DFT results

AgCo4 in No. 5
functional: PBEsol
remark: another spin order may be lower
total spin moment: 6.46 μB per formula unit